Computed values

With GGA-PBEsol, we obtain for HgBe₂S₂Te [P3m1] a conventional cell volume of 236.6 Å³ and a number of atoms in the cell of 12.
Calculations on Ti₂WCu₆ [P6/mmm] with MS2 yield a conventional cell volume of 114.9 Å³ and a number of formula units Z of 1.
With vdW-DF-cx, we obtain for Pt a conventional cell volume of 60.50 Å³ and a number of atoms in the cell of 4.
With PET-OMat-S (machine-learned potential), we obtain for Pb₅MgSe₃Te₃ [P3m1] a conventional cell volume of 372.8 Å³ and a number of atoms in the cell of 12.
With r2SCAN meta-GGA, we obtain for Sr₂PbO₄ [Cmce] a conventional cell volume (Z = 4) of 452.0 Å³ and a volume per atom of 16.14 Å³.
With GGA-PBEsol, we obtain for BaSr₂Hf₃O₉ [P3̄m1] a conventional cell volume (Z = 1) of 210.3 Å³.
Calculations on Ag₃Cu₇ [P4/mmm] with EAM (force field) (remark: doubtful: it relaxed to a cell whose proportions differ from the given one's by over 8%) yield a conventional cell volume of 138.6 Å³ and a number of atoms in the cell of 10.
With r2SCAN meta-GGA, we obtain for Ni₃AlSn [Pnma] a conventional cell volume of 273.6 Å³ and a number of atoms in the cell of 20.
Calculations on C₈H₅NO₂ [P1̄] with r2SCAN+rVV10 yield a conventional cell volume (32 atoms) of 314.6 Å³.
Calculations on ordered Mg₀.₅Zn₀.₅Se [R3m] with GGA-PBE yield a conventional cell volume (hexagonal axes, 12 atoms) of 301.8 Å³.
Calculations on Ag₆Si [P4/mmm] with PET-OMat-S (machine-learned potential) yield a conventional cell volume of 127.4 Å³ and a number of formula units Z of 1.
Calculations on Mg₆HgSe₃Te₄ [R3m] with MACE-MPA-0 (machine-learned potential) yield a conventional cell volume (hexagonal axes, Z = 3) of 1326 Å³.